Computed values

TiSiTe [P4/nmm] was studied in a learned potential, harmonic, at constant volume, on a structure that the potential relaxed and DFT didn't, where its lattice specific heat Cv at 298 K (harmonic phonons, ML potential) equals 67.5 J/(mol K). NdC4SeI [Pm, no. 6] was studied in a learned potential, harmonic, at constant volume, on a structure that the potential relaxed and DFT didn't, where its lattice specific heat Cv at 298 K (harmonic phonons, ML potential) equals 106.4 J/(mol K). Within a learned potential, harmonic, at constant volume, on a structure that the potential relaxed and DFT didn't, Nb3SnH2 [P4_2/mmc, no. 131] (element: H) is found to have a lattice specific heat Cv at 298 K (harmonic phonons, ML potential) of 98.4 J/(mol K). BiGaO3 [Pmc2_1, no. 26] was studied in a learned potential, harmonic, at constant volume, on a structure that the potential relaxed and DFT didn't, where its lattice specific heat Cv at 298 K (harmonic phonons, ML potential) equals 98.5 J/(mol K). Within a learned potential, harmonic, at constant volume, on a structure that the potential relaxed and DFT didn't, NaCa2N [P-3m1, no. 164] is found to have a lattice specific heat Cv at 298 K (harmonic phonons, ML potential) of 90.0 J/(mol K). Within a learned potential, harmonic, at constant volume, on a structure that the potential relaxed and DFT didn't, HfRhSi [P-62m, no. 189] is found to have a lattice specific heat Cv at 298 K (harmonic phonons, ML potential) of 67.8 J/(mol K). Zr5Os [C2/m, no. 12] was studied in a learned potential, harmonic, at constant volume, on a structure that the potential relaxed and DFT didn't, where its lattice specific heat Cv at 298 K (harmonic phonons, ML potential) equals 144.0 J/(mol K). Within a learned potential, harmonic, at constant volume, on a structure that the potential relaxed and DFT didn't, RbTe4 [P2_1/c, no. 14] is found to have a lattice specific heat Cv at 298 K (harmonic phonons, ML potential) of 122.5 J/(mol K). LiAlS2 [Pna21] was studied in a learned potential, harmonic, at constant volume, on a structure that the potential relaxed and DFT didn't, where its lattice specific heat Cv at 298 K (harmonic phonons, ML potential) equals 82.4 J/(mol K). Within PET-MAD, harmonic, at constant volume, on a structure that the potential relaxed and DFT didn't, YCu3Zn2 [P6/mmm, no. 191] (element: Y) is found to have a lattice specific heat Cv at 298 K (harmonic phonons, ML potential) of 142.8 J/(mol K). Within a learned potential, harmonic, at constant volume, on a structure that the potential relaxed and DFT didn't, Na2SrSnS4 [Fmm2, no. 42] is found to have a lattice specific heat Cv at 298 K (harmonic phonons, ML potential) of 184.8 J/(mol K). Within a learned potential, harmonic, at constant volume, on a structure that the potential relaxed and DFT didn't, PbMgGe2O6 [R-3] is found to have a lattice specific heat Cv at 298 K (harmonic phonons, ML potential) of 179 J/(mol K). Within a learned potential, harmonic, at constant volume, on a structure that the potential relaxed and DFT didn't, chalcopyrite-type ZnSnSb2 (element: Sb) is found to have a lattice specific heat Cv at 298 K (harmonic phonons, ML potential) of 96.0 J/(mol K). Hf6NiBe22 [Fm-3m, no. 225] was studied in a learned potential, harmonic, at constant volume, on a structure that the potential relaxed and DFT didn't, where its lattice specific heat Cv at 298 K (harmonic phonons, ML potential) equals 525 J/(mol K). Ir2GaGe [P21/m] was studied in a learned potential, harmonic, at constant volume, on a structure that the potential relaxed and DFT didn't, where its lattice specific heat Cv at 298 K (harmonic phonons, ML potential) equals 93.6 J/(mol K). CaCd2Ge2 [I4/mmm, no. 139] (element: Ca) was studied in PET-MAD, harmonic, at constant volume, on a structure that the potential relaxed and DFT didn't, where its lattice specific heat Cv at 298 K (harmonic phonons, ML potential) equals 121.0 J/(mol K). PbLa2Se4 [I-42d, no. 122] was studied in a learned potential, harmonic, at constant volume, on a structure that the potential relaxed and DFT didn't, where its lattice specific heat Cv at 298 K (harmonic phonons, ML potential) equals 170.1 J/(mol K). Within a learned potential, harmonic, at constant volume, on a structure that the potential relaxed and DFT didn't, LiAgBr2 [P-4m2] is found to have a lattice specific heat Cv at 298 K (harmonic phonons, ML potential) of 94.0 J/(mol K). V7O15 [P1, no. 1] was studied in a learned potential, harmonic, at constant volume, on a structure that the potential relaxed and DFT didn't, where its lattice specific heat Cv at 298 K (harmonic phonons, ML potential) equals 396 J/(mol K). SrCaSi [Pnma] (element: Sr) was studied in a learned potential, harmonic, at constant volume, on a structure that the potential relaxed and DFT didn't, where its lattice specific heat Cv at 298 K (harmonic phonons, ML potential) equals 71.1 J/(mol K). NaNi2TeO6 [C2, no. 5] (element: Ni) was studied in a learned potential, harmonic, at constant volume, on a structure that the potential relaxed and DFT didn't, where its lattice specific heat Cv at 298 K (harmonic phonons, ML potential) equals 184 J/(mol K). RaCuScSe3 [Cmcm, no. 63] was studied in PET-MAD, harmonic, at constant volume, on a structure that the potential relaxed and DFT didn't, where its lattice specific heat Cv at 298 K (harmonic phonons, ML potential) equals 144.6 J/(mol K). Within a learned potential, harmonic, at constant volume, on a structure that the potential relaxed and DFT didn't, Au3In [Pmmn] (element: Au) is found to have a lattice specific heat Cv at 298 K (harmonic phonons, ML potential) of 98.0 J/(mol K). Within a learned potential, harmonic, at constant volume, on a structure that the potential relaxed and DFT didn't, BaCd2P2 [P-3m1, no. 164] is found to have a lattice specific heat Cv at 298 K (harmonic phonons, ML potential) of 117.5 J/(mol K).